Computed values

formula, space group, method, result
AlSiCN, #156, first-order quasi-harmonic phonons in HSE06 (with r2SCAN's k-mesh correction), Reuss bound on the bulk modulus at 300 K calculated with the HSE06 hybrid functional 214.3 GPa; linear expansion coefficient α averaged over 300–1000 K with the HSE06 hybrid functional 4.4 ppm/K; HSE06 direction-averaged linear CTE at 300 K 2.6 ppm/K; mode-averaged Gruneisen parameter ⟨γ⟩ from HSE06 at T = 300 K 0.75; specific heat at constant pressure at 300 K calculated with HSE06 56.8 J/(mol K); (∂P/∂T)_V at 300 K (HSE06) 1.69 MPa/K
BaCaZnIn, F-43m, r2SCAN meta-GGA, energy above the convex hull 97 meV/atom; cohesive energy 2.34 eV/atom; total density of states (TDOS) at EF 0.77 per eV per atom; γ_band 7.28 mJ/(mol K²); density 4.66 g cm⁻³